{"compound": "Mg3Hf2ZrN6", "space_group": "C2/m, #12", "method": "r2SCAN + spin-orbit coupling", "intrinsic Seebeck coefficient at 900 K [μV K⁻¹]": -426}